Formula	Space group	Case	Theory	Remark	Result
Na2BaPbO4	I-42m	-	r2SCAN meta-GGA	-	electron effective mass 0.53 m_e
BaSrGa2Al2	P4mm	-	r2SCAN meta-GGA	-	lattice parameter a 4.442 Å; cell length c 8.057 Å
Mn$_2$HS	Cmcm	-	r2SCAN meta-GGA	-	mean atomic volume 14 Å3/atom
Sc4BiTe3	Pmmm	-	r2SCAN meta-GGA	-	E$_f$ -1.2 eV atom⁻¹
TaGe2 on Ge(001)	-	-	r2SCAN meta-GGA	-	energy per unit interface area 1.09 J/m²
InSbTe$_4$	C2/m	-	r2SCAN+rVV10	-	bulk modulus B$_0$ 46 GPa
GdCu4In	F-43m	neutral Cu-on-In antisite, 24-atom cell	HSE06 hybrid DFT	doubtful: the k-mesh, or the interpolation on it, may be too coarse	total magnetic moment per cell 28.5 μB
nickel monosilicide	Pmmn	-	r2SCAN+rVV10	-	electronic DOS in a window of about ±0.2 eV centered on the Fermi energy 0.256 states/eV per atom; ⟨v$_F$⟩ 6.188 10⁵ m/s
Pd$_{13}$Ga$_2$	P$\bar{1}$	-	r2SCAN meta-GGA	-	bulk modulus B$_0$ 176 GPa
Y$_3$Al$_2$B$_3$O$_{12}$	Ia$\bar{3}$d	-	HSE06 hybrid DFT	-	calculated minimum direct band gap 4.62 eV
Ca$_6$TiO$_8$	Fm$\bar{3}$m	-	HSE06 hybrid DFT	-	net magnetization 0.0 μB per atom
Ni$_6$B$_2$As	Immm	-	r2SCAN meta-GGA	-	ρλ product along the least favorable axis 17.2 ×10⁻¹⁶ Ω m²
Nb$_2$V$_2$CrMoAl$_2$	Pm	1 + 1 superlattice	v2-sregTM	doubtful: the average over energy may be far from the value at the Fermi level itself, and can even change the other way	electronic DOS in a window of about ±0.4 eV centered on the Fermi energy 1.124 states/eV per atom
zinc silicate	Pbam	-	r2SCAN meta-GGA	-	lowest optical-branch frequency at the BZ center (negative for an imaginary mode) 81.35 1/cm; orientation-averaged phonon thermal conductivity at 300 K 7.021 W/mK; directionally averaged lattice thermal conductivity at 300 K without isotope scattering 7.098 W/mK
Ca$_6$GaN$_5$(10$\bar{1}$2) surface	P6$_3$/mcm	terminated by Ca over N, Ca and CaN, from the bulk band edges	HSE06 hybrid DFT	-	surface electron affinity 1.6 eV
Ca2ZnAsN	P21/m	-	r2SCAN meta-GGA	-	electron effective mass 0.93 m_e
plutonium monoselenide	R$\bar{3}$m	-	r2SCAN meta-GGA	-	C$_{abs}$/V of a small sphere in water (400–700 nm) 26 μm²/μm³; C$_{abs}$/V of a small sphere in water (700–1350 nm) 7.6 μm²/μm³
Fr$_2$AuO$_2$	I4/mmm	-	r2SCAN+rVV10	-	V$_{zz}$ at the Fr nucleus 13.8 ×10²¹ V/m²; quadrupole asymmetry parameter for francium 0.04; V$_{zz}$ at the O nucleus -9.41 ×10²¹ V/m²; quadrupole asymmetry parameter for oxygen 0.03; magnitude of e²qQ/h at the O site 5.83 MHz; highest pure quadrupole resonance frequency of oxygen 1.75 MHz
Rb2Au2PaTe4	C2/m	-	r2SCAN+rVV10	-	E$_{hull}$ 23 meV atom⁻¹; atomization energy per atom 3.78 eV atom⁻¹; crystal density 7.01 g/cm³
Pd$_2$ZrTe$_3$	P2$_1$/m	-	r2SCAN+rVV10	-	DOS at the Fermi level (SOC included) 0.65 per eV per atom
Hf4Zr	I4/m	-	HISS	-	calculated band-gap energy 0.0 eV
MgHfN$_2$	I4$_1$/amd	-	r2SCAN meta-GGA	-	mean on-site interatomic force constant (IFC) for Mg 142 N/m; mean on-site interatomic force constant (IFC) for Hf 310 N/m; mean on-site interatomic force constant (IFC) for N 222 N/m
chalcopyrite-type BeSiP$_2$	-	-	evGW0 from r2SCAN	-	smallest direct gap from eigenvalue self-consistent GW0 2.19 eV
Ra3In2O5Br2	I4/mmm	-	r2SCAN meta-GGA	-	mean atomic volume 21 Å3/atom